Simulation summary

Q: What does r2SCAN meta-GGA give for rhombohedral V6WO12 [R-3, no. 148] (cell parameters taken from In6WO12)?
A: The frequency of the lowest Γ-point optical mode (negative values denote imaginary frequencies) is -128.8 cm-1.

Task: estimate the HSE06 hybrid DFT result for tetragonal BaMgSbF [P4/nmm, no. 129].
Answer: calculated minimum vertical gap between the valence and conduction bands 1.75 eV, calculated band gap including spin-orbit coupling 1.53 eV and calculated minimum direct band gap with spin-orbit coupling 1.53 eV